| formula | space group | case | functional | remark | result | observed |
|---|---|---|---|---|---|---|
| orthorhombic Sn2CaSrO6 | Pmc2_1 | - | r2SCAN meta-GGA | - | electron polaron coupling constant α 1.80; conduction-band polaron binding energy 115 meV; conduction-band polaron mass 0.56 m_e; dimensionless Fröhlich hole–phonon coupling constant 4.56; polaron binding energy E_p (holes) 304 meV; polaron-renormalized hole effective mass 8.2 m_e | - |
| molybdenum phosphide/AlGaN2 (000-1) stack | - | - | r2SCAN meta-GGA | - | interfacial energy 0.92 J m-2 | - |
| trigonal SnBiSbO6 | P-31c | at T = 300 K | r2SCAN meta-GGA | - | frequency ω at which the normalized cumulative κ_L reaches 50% 61 cm⁻¹; frequency ω at which the normalized cumulative κ_L reaches 90% 286 cm⁻¹ | - |
| monoclinic SbP3O9 | Cc | - | r2SCAN meta-GGA | - | spontaneous polarisation 8.9 μC/cm²; upper bound on the polarization switching barrier 34.8 meV atom⁻¹; upper limit on the depth of the polar energy well 34.8 meV atom⁻¹; upper limit on the intrinsic ferroelectric switching field E_sw 88.4 MV/cm; nonpolar reference energy per atom above the polar state 34.8 meV atom⁻¹ | - |
| cubic Lu3Ga5O12 (lutetium gallium garnet) | Ia-3d | (100) surface plane | r2SCAN meta-GGA | may be polar | specific surface energy 2.09 J m-2 | - |
| 4H-Ge | P63/mmc | (10-10) surface, ending in Ge over 2 Ge | r2SCAN meta-GGA | - | specific surface energy 1.06 J m-2 | Ge (Fd-3m): surface energy 1.06 J/m² ({111} implied) |
| InAlP2 | P-4m2 | at 0.5 GPa | DFT (PBEsol) | - | lowest q = 0 optical phonon frequency ν_opt (minus sign if imaginary) 59.10 cm⁻¹ | - |
| tetragonal Mo2ScY | P4mm | - | r2SCAN meta-GGA | - | average atomic basin volume of yttrium from Bader analysis 20.4 Å^3; average atomic basin volume of scandium from Bader analysis 15.8 Å^3; average atomic basin volume of molybdenum from Bader analysis 24.3 Å^3 | - |
| pseudo-hollandite Cr5TlS8 | - | neutral Vac_Cr center (site 3 of 3), 28-atom cell, μ_i = μ_i(pure element) | SCAN+rVV10 | not the ground state; doubtful: it includes the strain energy of another functional's geometry | formation energy E_f 4.43 eV | - |
| tetragonal Au5Re2Ta3 | P4/mmm | - | r2SCAN meta-GGA | - | total magnetic moment per atom 0.00 μ_B/atom | - |
| trigonal AsP | P-3m1 | under 4 GPa pressure | rVV10 | - | lowest q = 0 optical phonon frequency ν_opt (minus sign if imaginary) 51.61 cm⁻¹ | - |
| ilmenite potassium metaantimonate | - | - | r2SCAN meta-GGA | - | number of electrons in occupied 3p states per K atom 6.0; DOS-weighted average of E − E_VBM over occupied K 3p states -10.90 eV; number of electrons in occupied 5s states per Sb atom 0.7; DOS-weighted average of E − E_VBM over occupied Sb 5s states -7.12 eV; number of electrons in occupied 5p states per Sb atom 1.1; DOS-weighted average of E − E_VBM over occupied Sb 5p states -3.63 eV | - |